{"compound": "HfWNb2C4", "space_group": "Pmmm", "method": "r²SCAN+SOC", "unit cell volume [Å³]": 90.06, "number of formula units Z": 1}
{"compound": "BaIn2Ir4Sn4", "space_group": "I-42m", "method": "MACE-MPA-0 (machine-learned potential)", "unit cell volume [Å³]": 498.2, "number of atoms in the cell": 22, "volume per atom [Å³]": 22.65}
{"compound": "Fe2CoPd", "space_group": "P4/mmm, no. 123", "method": "MACE-MPA-0 (machine-learned potential)", "volume of the conventional unit cell [Å³]": 51.65, "number of formula units Z": 1}
{"compound": "ZrTiSi4", "space_group": "F222, no. 22", "method": "SevenNet-l3i5 (machine-learned potential)", "volume of the conventional unit cell [Å³]": 368.1, "number of formula units Z": 4}
{"compound": "Y2VSbO7", "space_group": "Imma, no. 74", "method": "r²SCAN+U", "unit cell volume (Z = 4) [Å³]": 535.5, "volume per atom [Å³]": 12.17}
{"compound": "TlBiCdTe3", "space_group": "P6_3mc, no. 186", "method": "r²SCAN+rVV10", "unit cell volume (Z = 2) [Å³]": 420.6}
{"compound": "magnesium zirconate", "space_group": "Imma, no. 74", "method": "MACE-MPA-0 (machine-learned potential)", "unit cell volume (Z = 4) [Å³]": 245.9, "volume per atom [Å³]": 12.30}
{"compound": "Rb2CaMgSb2", "space_group": "P2_1/m, no. 11", "method": "PBEsol", "unit-cell volume (Z = 2) [Å³]": 437.1}
{"compound": "gallium antimonide", "method": "LDA", "volume of the conventional unit cell [Å³]": 221.0, "number of atoms in the cell": 8}
{"compound": "KTlSi", "space_group": "P-6m2, no. 187", "method": "r2SCAN", "unit cell volume (3 atoms) [Å³]": 96.40, "volume per atom [Å³]": 32.13}
{"compound": "Al3Mo13", "space_group": "Amm2, no. 38", "method": "r2SCAN", "unit cell volume [Å³]": 495.1, "number of formula units Z": 2}
{"compound": "HfTi3Cu2", "space_group": "P4mm, no. 99", "method": "PBEsol", "volume of the unit cell [Å³]": 93.81, "number of formula units Z": 1}
{"compound": "CsZnCoH6", "space_group": "P312, no. 149", "method": "HSEsol", "cell volume V (9 atoms) [Å³]": 106.9}
{"compound": "GaAl2P2As", "space_group": "Imm2, no. 44", "method": "r2SCAN", "conventional cell volume (12 atoms) [Å³]": 254.3}
{"compound": "Mn3Cu3O8", "space_group": "R-3m, no. 166", "method": "PBE+U", "unit-cell volume (hexagonal axes) [Å³]": 451.1, "number of atoms in the cell": 42, "volume per atom [Å³]": 10.74}
{"compound": "Ga5AlSb6", "space_group": "Pm, no. 6", "method": "SevenNet-0 (machine-learned potential)", "unit cell volume [Å³]": 361.4, "number of formula units Z": 1}